Calculations on the Pd-Zr-Ga compound Pd$_{2}$ZrGa in #225 with DFT-PBEsol yield a volume of the unit cell (Z = 4) of 258.4 Å³.
Calculations on Fr$_{2}$MgSeS in #46 with DFT-HSE06 yield a volume of the unit cell of 745.7 Å³ and a number of formula units Z of 4.
Calculations on BeGaBS4 in I-4 with HSEsol yield a volume of the unit cell of 223.3 Å³ and a number of atoms in the cell of 14.
With r2SCAN+rVV10, we obtain for lanthanum indium iodide (LaIn$_{3}$I$_{6}$) in #14 a volume of the unit cell of 848.2 Å³ and a number of atoms in the cell of 20.
Calculations on lutetium titanium carbide (LuTi$_{30}$C$_{31}$) in #148 with DFT-r2SCAN yield a volume of the unit cell (hexagonal axes) of 1906 Å³, a number of formula units Z of 3 and a volume per atom of 10.25 Å³.
With DFT-PBEsol, we obtain for TaV2Si6 in C222 a volume of the unit cell of 236.7 Å³ and a number of formula units Z of 2.
With DFT-r2SCAN, we obtain for lanthanum yttrium molybdenum nitride (LaYMo$_{2}$N$_{6}$) in #6 a volume of the unit cell (Z = 1) of 161.2 Å³.
Calculations on ordered Pt$_{2}$Ge$_{0.75}$Si$_{0.25}$ in #25 with MACE-MPA-0 (machine-learned potential) (remark: doubtful: it relaxed to a cell whose proportions differ from the given one's by over 8%) yield a volume of the unit cell of 186.1 Å³, a number of atoms in the cell of 12 and a volume per atom of 15.51 Å³.
With DFT-r2SCAN, we obtain for SrPdAs in P63/mmc a volume of the unit cell (6 atoms) of 142.1 Å³ and a volume per atom of 23.69 Å³.
Calculations on Pb$_{2}$VO$_{2}$(SeO$_{3}$)$_{2}$Cl in #4 with r2SCAN+rVV10 yield a volume of the unit cell of 431.8 Å³, a number of formula units Z of 2 and a volume per atom of 15.42 Å³.
Calculations on spinel ZnSc$_{2}$S$_{4}$ with revTPSS yield a volume of the unit cell of 1158 Å³, a number of atoms in the cell of 56 and a volume per atom of 20.67 Å³.
Calculations on GeAsH$_{3}$Br$_{4}$ in #4 with r2SCAN+D4 yield a volume of the unit cell (18 atoms) of 470.7 Å³.